DFT results

cubic vanadium cobalt silicide VCoSi (F$\bar{4}$3m, #216), at 300 K; r2SCAN; frequency at 50% cumulative lattice thermal conductivity 160 cm⁻¹; frequency at 90% cumulative lattice thermal conductivity 279 cm⁻¹
orthorhombic BaAl$_2$Te$_2$Se$_2$ (Cccm, #66), at 600 K; r²SCAN+rVV10; frequency at 50% cumulative lattice thermal conductivity 34 cm⁻¹; frequency at 90% cumulative lattice thermal conductivity 156 cm⁻¹
RuP3 (P-1), at 600 K; r2SCAN; frequency at 50% cumulative lattice thermal conductivity 98 cm⁻¹; frequency at 90% cumulative lattice thermal conductivity 189 cm⁻¹
SrSiF (R-3m), at 300 K; r2SCAN; frequency at 50% cumulative lattice thermal conductivity 62 cm⁻¹; frequency at 90% cumulative lattice thermal conductivity 175 cm⁻¹
monoclinic chromium titanium sulfide CrTi$_2$S$_6$ (C2/m, #12), at 600 K; r²SCAN+rVV10; frequency at 50% cumulative lattice thermal conductivity 56 cm⁻¹; frequency at 90% cumulative lattice thermal conductivity 144 cm⁻¹
triclinic Y$_2$CuGe$_4$O$_{12}$ (P$\bar{1}$, #2), at 600 K; r2SCAN; frequency at 50% cumulative lattice thermal conductivity 57 cm⁻¹; frequency at 90% cumulative lattice thermal conductivity 252 cm⁻¹
D019 Mn3Ga (P63/mmc), at 300 K; r2SCAN; frequency at 50% cumulative lattice thermal conductivity 132 cm⁻¹; frequency at 90% cumulative lattice thermal conductivity 190 cm⁻¹
Cs2MnSnTe4 (Fddd), at 300 K; r²SCAN+rVV10; frequency at 50% cumulative lattice thermal conductivity 25 cm⁻¹; frequency at 90% cumulative lattice thermal conductivity 177 cm⁻¹
Ca4GeSe5 (I4), at 300 K; r²SCAN+rVV10; frequency at 50% cumulative lattice thermal conductivity 47 cm⁻¹; frequency at 90% cumulative lattice thermal conductivity 152 cm⁻¹
tetragonal yttrium vanadium oxide YVO$_4$ (I4$_1$/amd, #141), at 300 K; r2SCAN; frequency at 50% cumulative lattice thermal conductivity 81 cm⁻¹; frequency at 90% cumulative lattice thermal conductivity 203 cm⁻¹
monoclinic thallium lead zirconium sulfide Tl$_2$PbZrS$_4$ (C2/c, #15), at 300 K; r²SCAN+rVV10; frequency at 50% cumulative lattice thermal conductivity 24 cm⁻¹; frequency at 90% cumulative lattice thermal conductivity 101 cm⁻¹
tetragonal DyAsO$_4$ (I4$_1$/amd, #141), at 600 K; r2SCAN; frequency at 50% cumulative lattice thermal conductivity 65 cm⁻¹; frequency at 90% cumulative lattice thermal conductivity 170 cm⁻¹